- In4SbAs3 [I-42m]: r2SCAN+rVV10 volume of the unit cell 474.9 Å³, number of formula units Z 2
- BiCuSCl2 [Cmc21]: DFT (r2SCAN) unit cell volume (20 atoms) 441.0 Å³
- SbTe [P-3m1]: r2SCAN+D4 cell volume (12 atoms) 391.9 Å³, volume per atom 32.66 Å³
- PdH [Fm-3m]: LAK unit cell volume (Z = 4) 73.44 Å³
- pyrite-type silicon(IV) oxide [Pa-3]: non-SCC DFTB (tight binding) conventional cell volume (12 atoms) 83.85 Å³
- rubidium fluoride [P6_3/mmc]: RPBE volume of the unit cell 122.1 Å³, number of formula units Z 2
- LaCuSb [P-6m2]: DFT (PBEsol) unit-cell volume (3 atoms) 71.71 Å³
- Mo2SiGe3 [Pm]: PW91 unit-cell volume (12 atoms) 190.3 Å³, volume per atom 15.85 Å³
- AuAg2In [P-6m2]: DFT (r2SCAN) unit cell volume (4 atoms) 75.29 Å³
- InAlAsSb [R3m]: DFT-LDA volume of the conventional unit cell (hexagonal axes) 334.7 Å³, number of formula units Z 3, volume per atom 27.89 Å³
- HfVO4 [P-42_1m]: DFT (r2SCAN) unit-cell volume 132.8 Å³, number of atoms in the cell 12
- Fe2CrSi [Fm-3m]: DFT (r2SCAN) cell volume 171.7 Å³, number of atoms in the cell 16
- rhombohedral La2MnNiO6: DFT (r2SCAN) unit cell volume (hexagonal axes) 346.4 Å³, number of atoms in the cell 30, volume per atom 11.55 Å³
- CaIr2P2 [P3_121]: DFT (PBE) unit cell volume 272.4 Å³, number of formula units Z 3, volume per atom 18.16 Å³
- tetragonal InTe [I4/mcm]: MS0 unit cell volume (Z = 8) 518.2 Å³
- TmNiGa4 [Cmcm]: DFT (r2SCAN) unit cell volume (24 atoms) 394.1 Å³
- hafnium(IV) sulfide [P4_2/nmc]: CHGNet 0.3.0+D3(BJ) (machine-learned potential) unit cell volume (6 atoms) 118.4 Å³, volume per atom 19.73 Å³
- RbMnClF4 [P4/mmm]: r2SCAN+U cell volume V (7 atoms) 133.4 Å³, volume per atom 19.06 Å³
- diantimony tritelluride [R-3m]: HSE06+D3 unit cell volume (hexagonal axes, 15 atoms) 456.4 Å³
- GaAl3N4 [P-4m2]: DFT (r2SCAN) cell volume V 85.28 Å³, number of formula units Z 1
- GeSnO2 [P2_1/m]: PET-OMat-S (machine-learned potential) unit cell volume 136.2 Å³, number of atoms in the cell 8
- LiPrSiO4 [I-4]: DFT (r2SCAN) volume of the unit cell (Z = 2) 168.8 Å³
- Cd2SSe [P3m1]: DFT (r2SCAN) unit cell volume 108.6 Å³, number of atoms in the cell 4, volume per atom 27.16 Å³
- Mo3Ag [Pm-3m]: EAM (force field) unit-cell volume 70.12 Å³, number of atoms in the cell 4